Sc3YP3 (space group P213, #198) by DFT-r2SCAN -> E_form -1.4 eV/atom
CaMgSTe (space group Amm2, #38) by DFT-PBEsol -> computed minimum direct band gap 1.177 eV
Co2YSiP (space group I4mm, #107) by DFT-PBEsol -> lowest zone-center optical phonon frequency (negative if imaginary) 177.9 cm⁻¹
VSnZnF6 (space group P-31c, #163) by r²SCAN + SOC -> V orbital magnetic moment (spin quantization axis along c) -0.028 μB, orbital moment μL of V with magnetisation parallel to [1 −1 0] -0.027 μB
AlLa3 (space group Pm-3m, #221) by DFT-r2SCAN -> absorption cross section per unit volume of a small sphere in water from 400 to 700 nm 14 μm²/μm³, absorption cross section per unit volume of a small sphere in water from 700 to 1350 nm 3.6 μm²/μm³
Pt4Zr4SiGe3 (space group Pm, #6) by DFT-r2SCAN -> E_form -1.1 eV/atom
Mn5NbTi4 (space group P4/mmm, #123) by DFT-r2SCAN -> absorption cross section per unit volume of a small sphere in water from 400 to 700 nm 9.9 μm²/μm³, absorption cross section per unit volume of a small sphere in water from 700 to 1350 nm 5.2 μm²/μm³
a-SiO2/largely crystalline HfO2 stack with a dipole layer of 50% Be/50% Zr oxide by r²SCAN with HSE06's opening (remark: a learned potential made the glass) -> computed Eg(slab) 5.063 eV